Simulation summary

formula & symmetry & functional & result \\
\hline
HfTiNi2Sn2 & Pmn21 & GGA-PBE & unit-cell volume 220.5 Å³; number of formula units Z 2 \\
Ag2HgSnS2Te2 & Fmm2 & r²SCAN & cell volume 932.7 Å³; number of atoms in the cell 32; volume per atom 29.15 Å³ \\
TiP2S6 & R3 & PET-MAD-S 1.6+D3(BJ) (machine-learned potential) & unit cell volume (hexagonal axes, Z = 3) 595.1 Å³ \\
TaIrSi2 & Pmc2_1 & optPBE-vdW & volume of the conventional unit cell (Z = 2) 120.3 Å³ \\